Simulation summary

[r²SCAN] CuLaH3 (Pm-3m, cubic): net moment per formula unit = 0.66 μB
[r²SCAN+U] SrMnSbO6 (P312): net moment per formula unit = 2.00 μB
[rMS-RPBEl] D03 triiron silicide: net moment per formula unit = 5.04 μB
[vdW-DF-cx] NbGeSb (P4/nmm, tetragonal): net moment per formula unit = 0.00 μB
[GGA-PBEsol] Ga2Rh4CrAl (P4/mmm, tetragonal): net moment per formula unit = 0.00 μB
[r²SCAN] CoPrSb2 (P4/nmm, tetragonal) (remark: 4f moments left out): net moment per formula unit = 0.00 μB
[HISS] GaAlNp (P63/mmc, hexagonal) (remark: another spin order may be lower): net moment per formula unit = 4.24 μB
[r²SCAN+rVV10] MgCaTe2 (R-3m, rhombohedral): net moment per formula unit = 0.00 μB
[r²SCAN] TlAuYb (P-62m, hexagonal): net moment per formula unit = 0.00 μB
[r²SCAN+rVV10] Ba4AsNTe (I4mm, tetragonal): net moment per formula unit = 0.00 μB
[r²SCAN] Ce3TlN (Pm-3m) (remark: the magnetic order is undecided): net moment per formula unit = 0.00 μB
[r²SCAN+rVV10] Ga2PdLi (Fm-3m, cubic): net moment per formula unit = 0.00 μB